| Compound | Space group | Case | Functional | Result |
|---|---|---|---|---|
| Rb<sub>2</sub>PbCl<sub>6</sub> (rubidium hexachloroplumbate) | Fm-3m | electron carriers | HSE06 + SOC | S at carrier concentration 1e+18 cm⁻³ and T = 300 K -378 μV K⁻¹; S at carrier concentration 1e+19 cm⁻³ and T = 300 K -190 μV K⁻¹; S at carrier concentration 1e+20 cm⁻³ and T = 300 K -58 μV K⁻¹ |
| scheelite-type barium tungstate | I4<sub>1</sub>/a | electron carriers | HSE06 + SOC | S at carrier concentration 1e+18 cm⁻³ and T = 300 K -677 μV K⁻¹; S at carrier concentration 1e+19 cm⁻³ and T = 300 K -480 μV K⁻¹; S at carrier concentration 1e+20 cm⁻³ and T = 300 K -288 μV K⁻¹; S at carrier concentration 1e+21 cm⁻³ and T = 300 K -132 μV K⁻¹ |